Ge1 Mn1(101̄0) surface (#194)
functional: DFT-r2SCAN
work function φ: 4.71 eV

B9 Mg1 N1(101̄1) surface (#166)
functional: DFT-r2SCAN
work function φ: 4.85 eV

Cr1 N3 Ti2(110) surface (#129)
functional: DFT-r2SCAN
work function φ: 3.27 eV

Cu1 Nb5 Pt4(110) surface (#123), 3.9 Å film
functional: DFT-PBEsol
work function φ: 4.33 eV

VW2Mo2 (C2/m), (201) surface
functional: DFT-r2SCAN
work function φ: 3.79 eV

cubic TiC(100) surface, TiC termination above TiC
functional: DFT-r2SCAN
work function φ: 4.60 eV
lab value: work function 3.8 eV ((100) face)

Fe4 Ga1(121) surface (#87)
functional: DFT-r2SCAN
work function φ: 4.76 eV

Sc3S (Cmcm), (023) surface
functional: r2SCAN+rVV10
work function φ: 3.54 eV

Co4Pd (C2/c), (311) surface
functional: r2SCAN+rVV10
work function φ: 4.83 eV

Ge2 Mn2 Y1(100) surface (#139), 7.8 Å film
functional: BEEF-vdW
work function φ: 4.38 eV

Ca1 Ga1 Ge1 Pd2(100) surface (#129), 8.3 Å film
functional: DFT-HSE06
work function φ: 3.79 eV

Cu1 O8 Rh1 S2(110) surface (#12), O termination above S and 3 O
functional: DFT-r2SCAN
work function φ: 7.79 eV

Ca1 Ge2 Ir2(101) surface (#139), Ge termination above Ir
functional: DFT-r2SCAN
work function φ: 4.44 eV

Hf5 N6 Ti1(131) surface (#12), Hf5 N6 Ti1 termination above Hf5 N6 Ti1
functional: DFT-r2SCAN
work function φ: 2.17 eV

C1 Co1 Mn1 Si2 Y2(100) surface (#8), a half layer of Y termination above C, Y and Si
functional: DFT-r2SCAN
work function φ: 3.08 eV

Ta4NbRe5 (R-3m), (11-23) surface
functional: DFT-r2SCAN
work function φ: 4.31 eV